First-principles data

| compound | symmetry | case | functional | result |
|---|---|---|---|---|
| MoReS2Te2 | Imm2 | (110) surface plane, 10.2 Å film | DFT (PBE) | surface ionization energy 4.62 eV |
| half-Heusler VRuSb | F-43m | (110) surface plane | r2SCAN+rVV10 | surface ionization energy 4.48 eV |
| BaAgO2 | Cmcm | (001) surface plane, 4.4 Å film | rev-vdW-DF2 | surface ionization energy 4.49 eV |
| GaAlNP | P3m1 | (11-20) surface, 6.9 Å film | HSE06 hybrid DFT | surface ionization energy 5.69 eV |
| ordered GaAs0.8Sb0.2 | Imm2 | (010) surface plane, 10.2 Å film | r2SCAN meta-GGA | surface ionization energy 4.83 eV |
| alpha-sodium aluminate | - | (10-14) surface plane | r2SCAN meta-GGA | surface ionization energy 5.40 eV |
| ordered PbS0.5Se0.5 | P4mm | (110) surface plane, 18.4 Å film | HSE06 hybrid DFT | surface ionization energy 4.69 eV |
| cesium oxide (Cs2O) | - | thin (11-20)-oriented layer, about 8 Å thick, with K for the outermost Cs | DFT (PBE) | ionization energy 1.87 eV |